{"formula": "TaSiAs", "sg": "#129", "case": "electron carriers", "xc": "HSE06 with spin–orbit coupling", "maximum S²σ/τ at 300 K [×10¹⁰ W/(m K² s)]": 3.5, "maximum S²σ/τ at 600 K [×10¹⁰ W/(m K² s)]": 3.1, "maximum S²σ/τ at 900 K [×10¹⁰ W/(m K² s)]": 1.9}